{"formula": "CuH10As4O16", "sg": "P-1", "xc": "r2SCAN+rVV10", "magnetic moment per formula unit [μB]": 0.00}
{"formula": "(C2H8N)2(Br2)Cl2", "sg": "C2/m", "xc": "r2SCAN+rVV10", "magnetic moment per formula unit [μB]": 0.00}
{"formula": "CrGeRuO6", "sg": "P42nm", "xc": "r2SCAN+U", "net magnetic moment [μB/formula unit]": 0.00}
{"formula": "tetradymite (Bi2Te2S)", "xc": "r²SCAN", "total magnetic moment [μB per formula unit]": 0.00}
{"formula": "Pt14CuGe", "sg": "R3m", "xc": "GGA-PBEsol", "magnetic moment per formula unit [μB]": 0.00}
{"formula": "HfZrC", "sg": "C2/m", "xc": "GGA-PBEsol", "total spin moment per formula unit [μB]": 0.00}
{"formula": "ScCrP", "sg": "P4/nmm", "xc": "r²SCAN", "net magnetic moment [μB per formula unit]": 0.00}
{"formula": "Co4Pt4Ga", "sg": "I4/mmm", "xc": "r²SCAN", "total magnetic moment [μB per formula unit]": 8.75}
{"formula": "Mn(OH)Br", "sg": "P63mc", "xc": "r2SCAN+rVV10", "net moment [μB/formula unit]": 0.00}
{"formula": "Ti3Rh2IrAs3", "sg": "P3m1", "xc": "r²SCAN", "total magnetic moment [μB per formula unit]": 0.00}
{"formula": "Pt3Ir2Co", "sg": "Cmmm", "xc": "r2SCAN+rVV10", "remark": "another spin order may be lower", "magnetic moment per formula unit [μB]": 2.58}
{"formula": "B20 CrGe", "xc": "GGA-PBEsol", "total spin moment per formula unit [μB]": 0.73}
{"formula": "Mn3AsN", "sg": "I4/mcm", "xc": "r²SCAN", "total spin moment per formula unit [μB]": 0.00}
{"formula": "H3P7O9", "sg": "P1", "xc": "r²SCAN", "magnetic moment per formula unit [μB]": 0.00}
{"formula": "tetragonal SiS2", "sg": "I-42d", "xc": "B3LYP", "total magnetization per formula unit [μ_B]": 0.00}
{"formula": "Ti4BiSb", "sg": "Cmmm", "xc": "r²SCAN", "total spin moment per formula unit [μB]": 1.6}
{"formula": "Tl2CuRhCl6", "sg": "I4/m", "xc": "r2SCAN+rVV10", "total moment μ_tot [μB per formula unit]": 0.00}
{"formula": "thiospinel CuRh2S4", "xc": "r²SCAN", "net moment per formula unit [μB]": 0.00}
{"formula": "Hg2Co2OF6", "sg": "I41/amd", "xc": "r²SCAN", "magnetic moment per formula unit [μB]": 0.00}
{"formula": "Tl2MnUSe4", "sg": "P2/m", "xc": "r2SCAN+rVV10", "total spin moment [μB/formula unit]": 0.00}
{"formula": "PbZn2GeN4", "sg": "Pmn21", "xc": "HSE", "magnetic moment [μB/formula unit]": 0.00}
{"formula": "Nb3N", "sg": "Pnma", "xc": "r²SCAN", "total magnetization per formula unit [μ_B]": 0.00}
{"formula": "CsCdP7", "sg": "P321", "xc": "r²SCAN", "total magnetic moment per formula unit [μB]": 0.00}
{"formula": "Cu3V2CoO6", "sg": "C2", "xc": "r²SCAN", "remark": "another spin order may be lower", "magnetic moment [μB/formula unit]": 6.0}